Task: estimate the DFT-r2SCAN result for NiCo6Ti5 [No. 71] (under 4.5 GPa).
Answer: longest distance from Ni to its first shell of neighbours 2.634 Å and change in volume -2.106 %